- ThRh (Cmcm): r²SCAN volume of the conventional unit cell (Z = 4) 185.6 Å³, volume per atom 23.20 Å³
- Al1 Ga2 Ti3 (#123): r²SCAN volume of the conventional unit cell (6 atoms) 93.90 Å³